formula  symmetry  case  functional  remark  result
Sc5TiAs6  #12  neutral point defect V_Sc (site 2 of 3), 36 atoms per supercell  HSE03  -  density of states within about 0.4 eV of the Fermi level 0.163 states/eV per atom
TaNb2MoCo8  #156  -  HISS  doubtful: the cell isn't fully relaxed  density of states within about 0.4 eV of the Fermi level 0.516 states/eV per atom; spin polarisation near the Fermi level -15.27 %; largest spin moment on one atom 2.153 μB
As3P  #164  -  optPBE-vdW  -  density of states within about 0.4 eV of the Fermi level 0.116 states/eV per atom; highest zone-centre vibration of the computed cell 361.7 cm⁻¹; energy of mixing from P and As in the P-3m1 structure 18.89 meV/atom
MoVSe2Te2  #156  point defect Sc_V, 1 out of 4  rVV10  -  density of states within about 0.4 eV of the Fermi level 0.435 states/eV per atom; spin polarisation near the Fermi level 21.98 %; net spin moment of the cell 2.994 μB; largest spin moment on one atom 0.977 μB
TaNbPd  P4/mbm  1 + 1 superlattice  DFT-LDA  -  density of states within about 0.4 eV of the Fermi level 0.922 states/eV per atom
Sc3Pd2Cu  #164  -  DFT (r2SCAN)  -  density of states within about 0.4 eV of the Fermi level 0.662 states/eV per atom
Ti2Nb4Ni9  C2/m  -  r2SCAN+rVV10  -  density of states within about 0.4 eV of the Fermi level 0.910 states/eV per atom
Ca9In4N  P-1  neutral N interstitial, 28-atom cell  DFT (PBEsol)  -  density of states within about 0.4 eV of the Fermi level 0.611 states/eV per atom
SrAgAl6  #123  neutral point defect V_Al (5-fold site), 32 atoms per supercell  hybrid DFT (HSE06)  -  density of states within about 0.4 eV of the Fermi level 0.241 states/eV per atom
GdRh2In  #139  -  HISS  -  density of states within about 0.4 eV of the Fermi level 0.281 states/eV per atom; spin polarisation near the Fermi level -22.30 %; largest spin moment on one atom 7.123 μB
Fe3Si  Fm-3m  Mn substituting for Fe (next to 4 Fe and 4 Si), 8.33% Mn  DFT (r2SCAN)  -  density of states within about 0.4 eV of the Fermi level 0.751 states/eV per atom; spin polarisation near the Fermi level -43.39 %; net spin moment of the cell 27.28 μB; largest spin moment on one atom 2.923 μB
Ge5Si7C4  Pm  at 20 GPa  rev-vdW-DF2  -  density of states within about 0.4 eV of the Fermi level 0.114 states/eV per atom